First-principles data

Within r2SCAN+rVV10, InCl3 (No. 12) (at 300 K) is found to have an a-axis lattice thermal conductivity of 3.2 W/mK, a κ_lat (b axis) of 3.0 W/mK and a lattice thermal conductivity κl in the c direction of 1.1 W/mK.

ThCu2K2S4 (No. 12) (at 300 K) was studied in r²SCAN, where its κ_lat equals 1.6 W/mK, its phonon thermal conductivity of the isotopically pure crystal equals 1.6 W/mK, its κph with boundary scattering for 100 nm grains equals 1.3 W/mK, its thermal diffusivity due to phonons equals 0.94 mm²/s, its volumetric specific heat at constant volume equals 1.69 MJ/(m³ K) and its mode-heat-capacity-weighted average anharmonic linewidth as a percentage of frequency equals 6.0.

Within r2SCAN+rVV10, Ba2OTe (No. 129) (at 300 K) is found to have a κ_lat of 3.0 W/mK, a phonon thermal conductivity of the isotopically pure crystal of 3.0 W/mK, a κph with boundary scattering for 100 nm grains of 2.4 W/mK, a thermal diffusivity due to phonons of 2.4 mm²/s, a volumetric specific heat at constant volume of 1.24 MJ/(m³ K) and a mode-heat-capacity-weighted average anharmonic linewidth as a percentage of frequency of 2.8.

Within r²SCAN, SnRhTe (No. 14) (at 300 K) is found to have a κ_lat of 11 W/mK, a phonon thermal conductivity of the isotopically pure crystal of 12 W/mK, a κph with boundary scattering for 100 nm grains of 6.0 W/mK, a thermal diffusivity due to phonons of 6.3 mm²/s, a volumetric specific heat at constant volume of 1.75 MJ/(m³ K) and a mode-heat-capacity-weighted average anharmonic linewidth as a percentage of frequency of 0.40.

InFeF6 (No. 163) (at 300 K) was studied in r2SCAN+U, where its a-axis lattice thermal conductivity equals 3.6 W/mK, its κ_lat (b axis) equals 3.6 W/mK and its lattice thermal conductivity κl in the c direction equals 6.7 W/mK.

Within r2SCAN+rVV10, AgAlSnSe4 (I-4) (at 600 K) is found to have a κ_lat of 0.92 W/mK, a phonon thermal conductivity of the isotopically pure crystal of 0.92 W/mK, a κph with boundary scattering for 100 nm grains of 0.69 W/mK, a thermal diffusivity due to phonons of 0.60 mm²/s, a volumetric specific heat at constant volume of 1.53 MJ/(m³ K) and a mode-heat-capacity-weighted average anharmonic linewidth as a percentage of frequency of 5.5.

YBiOS2 (P4/nmm) (at 300 K) was studied in r2SCAN+rVV10, where its a-axis lattice thermal conductivity equals 6.2 W/mK, its κ_lat (b axis) equals 6.2 W/mK and its lattice thermal conductivity κl in the c direction equals 1.6 W/mK.

Within r2SCAN+rVV10, ordered CdTe0.75Se0.25 (No. 25) (at 300 K) is found to have an a-axis lattice thermal conductivity of 4.0 W/mK, a κ_lat (b axis) of 3.6 W/mK and a lattice thermal conductivity κl in the c direction of 3.7 W/mK.